r2SCAN meta-GGA run on CsKCd2AsP [C2/m] finished: cell volume V (24 atoms) = 752.1 Å³
DFT (PBE) run on SrFeCO2 [P4/mmm] finished: conventional cell volume (5 atoms) = 60.21 Å³, volume per atom = 12.04 Å³
SevenNet-0 (machine-learned potential) run on orthorhombic lanthanum lutetium oxide finished: cell volume V (Z = 4) = 294.2 Å³
r2SCAN meta-GGA run on BaAl2 [P6/mmm] finished: conventional cell volume = 95.04 Å³, number of formula units Z = 1, volume per atom = 31.68 Å³
HSE06 hybrid DFT run on K2Na2SiO4 [C2/m] finished: unit-cell volume (18 atoms) = 244.7 Å³
SG4 run on Rb2SeBr4 [I4/mmm] finished: cell volume = 541.4 Å³, number of atoms in the cell = 14
DFT (PBEsol) run on AuTlPb [F-43m] finished: volume of the conventional unit cell (Z = 4) = 321.4 Å³
SevenNet-0 (machine-learned potential) run on TiAgAl2 [P4/mmm] finished: unit cell volume (4 atoms) = 66.39 Å³
PET-OMAD-S (machine-learned potential) run on NbMoAs3 [Cm] finished: conventional cell volume = 353.3 Å³, number of atoms in the cell = 20, volume per atom = 17.67 Å³
DFT (PBEsol) run on alpha-quartz silica [P3221] finished: unit cell volume (9 atoms) = 115.4 Å³, volume per atom = 12.82 Å³
PBEsol+D3(BJ) run on ordered Mg0.25Zn0.75Se0.5Te0.5 [Cm] finished: unit cell volume = 404.4 Å³, number of atoms in the cell = 16, volume per atom = 25.28 Å³
DFT (PBE) run on In3Ga2AlP6 [P3m1] finished: unit cell volume (12 atoms) = 288.0 Å³, volume per atom = 24.00 Å³
revPBE+D3 run on tetragonal potassium bifluoride finished: conventional cell volume (16 atoms) = 229.3 Å³
PET-OMAD-S (machine-learned potential) run on ordered Ga2S0.5Se2.5 [C2/m] finished: unit cell volume = 421.2 Å³, number of atoms in the cell = 20
rev-vdW-DF2 run on ordered TiS0.75Se0.25Te [P3m1] finished: conventional cell volume = 284.5 Å³, number of atoms in the cell = 12
DFT (PBE) run on MnFeAs2O6 [Cm] finished: cell volume = 267.1 Å³, number of formula units Z = 2
r2SCAN meta-GGA run on Sr2Pd4GaSi3 [P-4m2] finished: volume of the unit cell (Z = 1) = 188.1 Å³
r2SCAN+rVV10 run on KMnSe2 [P-1] finished: cell volume (8 atoms) = 228.6 Å³
revPBE+D3 run on orthorhombic perovskite samarium orthoferrite finished: unit cell volume = 234.0 Å³, number of atoms in the cell = 20
mBEEF run on LuNi2Ge2 [I4/mmm] finished: cell volume = 151.3 Å³, number of atoms in the cell = 10
r2SCAN meta-GGA run on Ca5CAs2 [P21] finished: cell volume V (48 atoms) = 1227 Å³
MACE-MPA-0 (machine-learned potential) run on TaNbSe8 [P422] finished: unit cell volume = 230.7 Å³, number of formula units Z = 1
r2SCAN meta-GGA run on Zr2FeSi2 [C2/m] finished: volume of the conventional unit cell (Z = 4) = 326.2 Å³, volume per atom = 16.31 Å³
HISS run on Pt3Zn4 [R-3m] finished: unit cell volume (hexagonal axes) = 323.8 Å³, number of atoms in the cell = 21